First-principles data

Ag2ZnIn2S5 (space group Cm) by r²SCAN => G-modulus 18 GPa, modulus of elasticity in tension 50 GPa
Sn6GeF16 (space group C2/c), 119Sn Mössbauer effect by r2SCAN+rVV10 => site-averaged isomer shift δIS (CaSnO3 or SnO2 reference) 3.71 mm/s
Ba2MnBr6 (space group P21/c) by r2SCAN+U+rVV10 => number of 5p electrons per barium atom in filled states 6.0, VBM-referenced center of mass of the occupied Ba 5p partial DOS -11.76 eV, number of 3d electrons per manganese atom in filled states 5.2, VBM-referenced center of mass of the occupied Mn 3d partial DOS -3.12 eV, number of 4p electrons per bromine atom in filled states 5.7, VBM-referenced center of mass of the occupied Br 4p partial DOS -1.80 eV
Sc2YN3 (space group Immm) by PET-OMAD-S (machine-learned potential) => Hill shear modulus 140.9 GPa, Hill-averaged Young's modulus 338.2 GPa, Hill-averaged Poisson ratio 0.200, polycrystalline longitudinal sound velocity 8.666 km s⁻¹, transverse acoustic velocity vT in polycrystalline form 5.307 km s⁻¹, Debye temperature (elastic) 757.5 K
RbLa2AuS4 (space group Cmcm) by r2SCAN+rVV10 => ΔE_hull 46 meV/atom, crystal binding energy relative to isolated atoms 5.04 eV per atom, density 5.32 g/cm3, DFT+SOC formation energy -1.868 eV per atom
La3O4Cl (space group P4/mmm) by PET-MAD-S 1.6 (machine-learned potential) => V/N 19.3 Å³ per atom
AgCrTiS4 (space group I212121), at 300 K by r²SCAN => phonon thermal conductivity in the a direction inside one 100 nm grain 2.1 W m-1 K-1, phonon thermal conductivity in the b direction inside one 100 nm grain 1.8 W m-1 K-1, phonon thermal conductivity in the c direction inside one 100 nm grain 1.3 W m-1 K-1
Cs3RbS2 (space group P-4m2) by r²SCAN => effective mass of electrons 0.36 m_e